crystal & theory & remark & inverse interface capacitance with frozen ions [m²/F] & added equivalent oxide thickness with frozen ions [Å] \\
\hline
ZnGa2O4(100) on Rh(100) & r2SCAN+rVV10 & carriers leaked into the film; an idealized interface; this method failed its lab check & -0.9 & -0.3 \\
P42/mnm MgF2(100) on Fm-3m HfN(100) & r2SCAN+rVV10 & an idealized interface; this method failed its lab check & -0.1 & 0.0 \\